Calculations on Li2AuSn2 (I41/amd, No. 141) with r2SCAN yield a volume-normalised absorption cross-section of a small spherical particle in water over 400–700 nm of 16 μm²/μm³ and a volume-normalised absorption cross-section of a small spherical particle in water over 700–1350 nm of 10 μm²/μm³.
With r2SCAN, we obtain for Sr2MgCu6Zn (C2/m, No. 12) a volume-normalised absorption cross-section of a small spherical particle in water over 400–700 nm of 30 μm²/μm³ and a volume-normalised absorption cross-section of a small spherical particle in water over 700–1350 nm of 4.5 μm²/μm³.
With r2SCAN, we obtain for ScPtIn (Pnma, No. 62) a volume-normalised absorption cross-section of a small spherical particle in water over 400–700 nm of 17 μm²/μm³ and a volume-normalised absorption cross-section of a small spherical particle in water over 700–1350 nm of 5.7 μm²/μm³.
With r2SCAN, we obtain for Rh10GeAs4 (R-3m, No. 166) a volume-normalised absorption cross-section of a small spherical particle in water over 400–700 nm of 19 μm²/μm³ and a volume-normalised absorption cross-section of a small spherical particle in water over 700–1350 nm of 7.9 μm²/μm³.
Calculations on MnPd6Ge (P4/mmm, No. 123) with r2SCAN yield a volume-normalised absorption cross-section of a small spherical particle in water over 400–700 nm of 13 μm²/μm³ and a volume-normalised absorption cross-section of a small spherical particle in water over 700–1350 nm of 4.7 μm²/μm³.
With r2SCAN+rVV10, we obtain for SrSn2As2 (R-3m, No. 166) a volume-normalised absorption cross-section of a small spherical particle in water over 400–700 nm of 6.1 μm²/μm³ and a volume-normalised absorption cross-section of a small spherical particle in water over 700–1350 nm of 2.3 μm²/μm³.
With r2SCAN, we obtain for Ti5NbRh6 (Immm, No. 71) a volume-normalised absorption cross-section of a small spherical particle in water over 400–700 nm of 11 μm²/μm³ and a volume-normalised absorption cross-section of a small spherical particle in water over 700–1350 nm of 3.3 μm²/μm³.
Calculations on AgZn8Ga2 (C2/m, No. 12) with r2SCAN yield a volume-normalised absorption cross-section of a small spherical particle in water over 400–700 nm of 6.6 μm²/μm³ and a volume-normalised absorption cross-section of a small spherical particle in water over 700–1350 nm of 1.6 μm²/μm³.
With r2SCAN, we obtain for Ni5RhIn3Sn3 (Pmm2, No. 25) a volume-normalised absorption cross-section of a small spherical particle in water over 400–700 nm of 21 μm²/μm³ and a volume-normalised absorption cross-section of a small spherical particle in water over 700–1350 nm of 4.0 μm²/μm³.
Calculations on Ba3Zn2Sn3 (Cmcm, No. 63) with r2SCAN yield a volume-normalised absorption cross-section of a small spherical particle in water over 400–700 nm of 17 μm²/μm³ and a volume-normalised absorption cross-section of a small spherical particle in water over 700–1350 nm of 5.5 μm²/μm³.
Calculations on BaPtP (P213, No. 198) with r2SCAN yield a volume-normalised absorption cross-section of a small spherical particle in water over 400–700 nm of 14 μm²/μm³ and a volume-normalised absorption cross-section of a small spherical particle in water over 700–1350 nm of 7.9 μm²/μm³.
With r2SCAN, we obtain for Ag5Sb4 (I4/mmm, No. 139) a volume-normalised absorption cross-section of a small spherical particle in water over 400–700 nm of 14 μm²/μm³ and a volume-normalised absorption cross-section of a small spherical particle in water over 700–1350 nm of 3.5 μm²/μm³.
Calculations on CaY3S4 (I4/mmm, No. 139) with r2SCAN yield a volume-normalised absorption cross-section of a small spherical particle in water over 400–700 nm of 55 μm²/μm³ and a volume-normalised absorption cross-section of a small spherical particle in water over 700–1350 nm of 3.9 μm²/μm³.
Calculations on Hf2S3 (R-3, No. 148) with r2SCAN yield a volume-normalised absorption cross-section of a small spherical particle in water over 400–700 nm of 21 μm²/μm³ and a volume-normalised absorption cross-section of a small spherical particle in water over 700–1350 nm of 10 μm²/μm³.
Calculations on Fe5Co3 (Immm, No. 71) with r2SCAN yield a volume-normalised absorption cross-section of a small spherical particle in water over 400–700 nm of 14 μm²/μm³ and a volume-normalised absorption cross-section of a small spherical particle in water over 700–1350 nm of 6.0 μm²/μm³.
With r2SCAN, we obtain for Li2PtAu5 (I4/mmm) a volume-normalised absorption cross-section of a small spherical particle in water over 400–700 nm of 22 μm²/μm³ and a volume-normalised absorption cross-section of a small spherical particle in water over 700–1350 nm of 3.6 μm²/μm³.